Q: What does r2SCAN+U give for ZrW4O12 [I4/mmm]?
A: The electrons per atom (filled shells, Zr 4d) is 1.7, the band centre from the valence band top (filled shells, Zr 4d) is -5.29 eV, the electrons per atom (filled shells, W 5d) is 3.2, the band centre from the valence band top (filled shells, W 5d) is -5.14 eV, the electrons per atom (filled shells, O 2p) is 4.9 and the band centre from the valence band top (filled shells, O 2p) is -4.56 eV.

Q: What does r2SCAN+rVV10 give for Tl2MnSnTe4 [I-42m, #121]?
A: The electrons per atom (filled shells, Tl 6s) is 1.9, the band centre from the valence band top (filled shells, Tl 6s) is -4.91 eV, the electrons per atom (filled shells, Tl 6p) is 1.1, the electrons per atom (filled shells, Mn 3d) is 5.4, the band centre from the valence band top (filled shells, Mn 3d) is -3.18 eV and the electrons per atom (filled shells, Sn 5s) is 1.4.

Task: estimate the r2SCAN+rVV10 result for C17H17ClO4 [P-1, #2].
Answer: electrons per atom (filled shells, Cl 3p) 5.1 and band centre from the valence band top (filled shells, Cl 3p) -3.63 eV

Q: What does r²SCAN give for La4CAs [C2/c, #15]?
A: The electrons per atom (filled shells, La 5d) is 2.1, the electrons per atom (filled shells, La 4f) is 0.2, the band centre from the Fermi level (filled shells, La 4f) is -1.55 eV, the electrons per atom (filled shells, C 2p) is 3.0, the band centre from the Fermi level (filled shells, C 2p) is -1.92 eV and the electrons per atom (filled shells, As 4s) is 1.5.

Q: What does r²SCAN give for La2ZnGe3 [Fmmm, #69]?
A: The electrons per atom (filled shells, Ge 4s) is 1.3, the band centre from the Fermi level (filled shells, Ge 4s) is -9.17 eV, the electrons per atom (filled shells, Ge 4p) is 2.9 and the band centre from the Fermi level (filled shells, Ge 4p) is -3.25 eV.

Task: estimate the r2SCAN+rVV10 result for AgTeSe3 [C2/m, #12].
Answer: electrons per atom (filled shells, Se 4p) 4.3 and band centre from the Fermi level (filled shells, Se 4p) -3.60 eV

Task: estimate the r²SCAN result for Ce3Tl5 [Cmcm, #63].
Answer: electrons per atom (filled shells, Ce 5d) 2.1, band centre from the Fermi level (filled shells, Ce 5d) -1.84 eV, electrons per atom (filled shells, Ce 4f) 1.2, band centre from the Fermi level (filled shells, Ce 4f) -0.47 eV, electrons per atom (filled shells, Tl 6s) 1.3 and band centre from the Fermi level (filled shells, Tl 6s) -6.38 eV

Q: What does r²SCAN give for HfH2S [R3m, #160]?
A: The electrons per atom (filled shells, Hf 5d) is 2.9, the electrons per atom (filled shells, H 1s) is 1.1, the band centre from the valence band top (filled shells, H 1s) is -5.81 eV, the electrons per atom (filled shells, S 3p) is 4.6 and the band centre from the valence band top (filled shells, S 3p) is -3.98 eV.

Q: What does r²SCAN give for Gd2Cu2Tl [Cmmm, #65]?
A: The electrons per atom (filled shells, Tl 6s) is 1.4, the band centre from the Fermi level (filled shells, Tl 6s) is -6.84 eV, the electrons per atom (filled shells, Tl 6p) is 2.3 and the band centre from the Fermi level (filled shells, Tl 6p) is -1.81 eV.

Q: What does r²SCAN give for Sc5AuAl4 [P4/mmm, #123]?
A: The electrons per atom (filled shells, Sc 3d) is 2.0, the band centre from the Fermi level (filled shells, Sc 3d) is -2.06 eV, the electrons per atom (filled shells, Au 5d) is 9.6, the band centre from the Fermi level (filled shells, Au 5d) is -5.35 eV, the electrons per atom (filled shells, Al 3p) is 2.4 and the band centre from the Fermi level (filled shells, Al 3p) is -2.77 eV.

Task: estimate the r²SCAN result for ScPd4In [C2/m, #12].
Answer: electrons per atom (filled shells, In 5p) 2.2 and band centre from the Fermi level (filled shells, In 5p) -3.39 eV

Task: estimate the r2SCAN+rVV10 result for C17H14O5S [P-1, #2].
Answer: electrons per atom (filled shells, C 2p) 2.8, band centre from the valence band top (filled shells, C 2p) -4.66 eV, electrons per atom (filled shells, H 1s) 0.7, band centre from the valence band top (filled shells, H 1s) -5.23 eV, electrons per atom (filled shells, O 2p) 4.6 and band centre from the valence band top (filled shells, O 2p) -4.10 eV

Task: estimate the r²SCAN result for SrLaY2Ru [P4/mmm, #123].
Answer: electrons per atom (filled shells, Ru 4d) 7.5 and band centre from the Fermi level (filled shells, Ru 4d) -2.23 eV

Task: estimate the r²SCAN result for Sc4Cu2ZnGa [R-3m, #166].
Answer: electrons per atom (filled shells, Ga 4s) 1.3, band centre from the Fermi level (filled shells, Ga 4s) -6.60 eV, electrons per atom (filled shells, Ga 4p) 3.0 and band centre from the Fermi level (filled shells, Ga 4p) -2.20 eV

Q: What does r²SCAN give for Rb7Au5O2 [Immm]?
A: The electrons per atom (filled shells, Rb 4p) is 6.0, the band centre from the valence band top (filled shells, Rb 4p) is -11.44 eV, the electrons per atom (filled shells, Au 5d) is 9.8, the band centre from the valence band top (filled shells, Au 5d) is -2.88 eV, the electrons per atom (filled shells, O 2p) is 5.3 and the band centre from the valence band top (filled shells, O 2p) is -1.73 eV.

Task: estimate the r2SCAN+U result for Na3MnSiO4(BO3) [P2_1/m, #11].
Answer: electrons per atom (filled shells, Mn 3d) 4.8, band centre from the valence band top (filled shells, Mn 3d) -3.74 eV, electrons per atom (filled shells, Si 3p) 0.9, band centre from the valence band top (filled shells, Si 3p) -3.93 eV, electrons per atom (filled shells, B 2p) 1.1 and band centre from the valence band top (filled shells, B 2p) -3.78 eV

Q: What does r²SCAN give for Ni2PdPt8 [C2/m]?
A: The electrons per atom (filled shells, Ni 3d) is 8.6, the band centre from the Fermi level (filled shells, Ni 3d) is -2.27 eV, the electrons per atom (filled shells, Pd 4d) is 9.2, the band centre from the Fermi level (filled shells, Pd 4d) is -2.85 eV, the electrons per atom (filled shells, Pt 5d) is 9.0 and the band centre from the Fermi level (filled shells, Pt 5d) is -3.43 eV.

Q: What does r2SCAN+rVV10 give for Tl4SnS4 [P2_1/c, #14]?
A: The electrons per atom (filled shells, S 3p) is 4.6 and the band centre from the valence band top (filled shells, S 3p) is -2.05 eV.

Task: estimate the r2SCAN+rVV10 result for C5H5N3O [P2_1/c, #14].
Answer: electrons per atom (filled shells, C 2p) 2.5, band centre from the valence band top (filled shells, C 2p) -5.31 eV, electrons per atom (filled shells, H 1s) 0.6, band centre from the valence band top (filled shells, H 1s) -6.40 eV, electrons per atom (filled shells, O 2p) 4.7 and band centre from the valence band top (filled shells, O 2p) -2.62 eV

Q: What does r²SCAN give for Ba2(BO3)Cl [P-3m1, #164]?
A: The electrons per atom (filled shells, Cl 3p) is 5.8 and the band centre from the valence band top (filled shells, Cl 3p) is -2.81 eV.

Q: What does r2SCAN+rVV10 give for CaAgUSe4 [Imma, #74]?
A: The electrons per atom (filled shells, Ag 4d) is 9.9, the band centre from the valence band top (filled shells, Ag 4d) is -2.73 eV, the electrons per atom (filled shells, U 6d) is 2.6, the electrons per atom (filled shells, U 5f) is 2.8, the band centre from the valence band top (filled shells, U 5f) is -0.55 eV and the electrons per atom (filled shells, Se 4p) is 4.6.

Q: What does r²SCAN give for BiCdS2Cl [Pnma, #62]?
A: The electrons per atom (filled shells, Bi 6s) is 1.9, the band centre from the valence band top (filled shells, Bi 6s) is -9.72 eV, the electrons per atom (filled shells, Bi 6p) is 2.2, the electrons per atom (filled shells, Cd 4d) is 10, the band centre from the valence band top (filled shells, Cd 4d) is -7.49 eV and the electrons per atom (filled shells, S 3p) is 4.8.

Task: estimate the r²SCAN result for Tb(SO4)F·H2O [P21/c].
Answer: electrons per atom (filled shells, Tb 5d) 1.1, band centre from the valence band top (filled shells, Tb 5d) -3.61 eV, electrons per atom (filled shells, H 1s) 0.4, band centre from the valence band top (filled shells, H 1s) -6.34 eV, electrons per atom (filled shells, S 3p) 1.2 and band centre from the valence band top (filled shells, S 3p) -6.02 eV

Q: What does r²SCAN give for Ni9Sn2Sb [P4/mmm, #123]?
A: The electrons per atom (filled shells, Sb 5s) is 1.6, the band centre from the Fermi level (filled shells, Sb 5s) is -11.06 eV, the electrons per atom (filled shells, Sb 5p) is 3.5 and the band centre from the Fermi level (filled shells, Sb 5p) is -5.53 eV.

Task: estimate the r2SCAN+rVV10 result for RbK5Te3 [C2/c, #15].
Answer: electrons per atom (filled shells, Rb 4p) 6.0, band centre from the valence band top (filled shells, Rb 4p) -10.67 eV, electrons per atom (filled shells, K 3p) 6.0, band centre from the valence band top (filled shells, K 3p) -13.48 eV, electrons per atom (filled shells, Te 5s) 1.8 and band centre from the valence band top (filled shells, Te 5s) -8.67 eV

Task: estimate the r2SCAN+rVV10 result for CaIn5S8 [F-43m, #216].
Answer: electrons per atom (filled shells, In 5s) 1.0, band centre from the Fermi level (filled shells, In 5s) -7.49 eV, electrons per atom (filled shells, In 5p) 1.5, electrons per atom (filled shells, S 3p) 4.7 and band centre from the Fermi level (filled shells, S 3p) -4.25 eV

Task: estimate the r2SCAN+rVV10 result for CeVSb3 [Pbcm, #57].
Answer: electrons per atom (filled shells, Sb 5s) 1.6, band centre from the Fermi level (filled shells, Sb 5s) -9.38 eV, electrons per atom (filled shells, Sb 5p) 3.4 and band centre from the Fermi level (filled shells, Sb 5p) -2.81 eV

Task: estimate the r²SCAN result for Yb5Re2O12 [C2/m, #12].
Answer: electrons per atom (filled shells, O 2p) 4.9 and band centre from the Fermi level (filled shells, O 2p) -4.30 eV

Q: What does r²SCAN give for Sr3Zn3In [C2/m, #12]?
A: The electrons per atom (filled shells, Zn 3d) is 10, the band centre from the Fermi level (filled shells, Zn 3d) is -7.28 eV, the electrons per atom (filled shells, In 5s) is 1.7, the band centre from the Fermi level (filled shells, In 5s) is -5.34 eV, the electrons per atom (filled shells, In 5p) is 3.5 and the band centre from the Fermi level (filled shells, In 5p) is -1.68 eV.

Q: What does r2SCAN+rVV10 give for Ti(IO3)2F2 [P2_1, #4]?
A: The electrons per atom (filled shells, F 2p) is 5.6 and the band centre from the valence band top (filled shells, F 2p) is -3.19 eV.

Q: What does r²SCAN give for zinc bisulfate [P2_1/c, #14]?
A: The electrons per atom (filled shells, Zn 3d) is 10, the band centre from the valence band top (filled shells, Zn 3d) is -3.69 eV, the electrons per atom (filled shells, H 1s) is 0.4, the band centre from the valence band top (filled shells, H 1s) is -8.42 eV, the electrons per atom (filled shells, S 3p) is 1.3 and the band centre from the valence band top (filled shells, S 3p) is -6.43 eV.

Task: estimate the r²SCAN result for NdMn6Ge6 [P6/mmm, #191].
Answer: electrons per atom (filled shells, Nd 5d) 2.7, band centre from the Fermi level (filled shells, Nd 5d) -3.11 eV, electrons per atom (filled shells, Mn 3d) 5.9, band centre from the Fermi level (filled shells, Mn 3d) -2.08 eV, electrons per atom (filled shells, Ge 4s) 1.4 and band centre from the Fermi level (filled shells, Ge 4s) -8.87 eV